Task: estimate the r²SCAN result for Pd in dilute solid solution in tetragonal Co5Si2B in I4/mcm.
Answer: solution enthalpy ΔH_sol of palladium 0.60 eV, E_sol(Pd) at the solubility limit 1.13 eV and Pd solute misfit volume ΔV 5.7 Å^3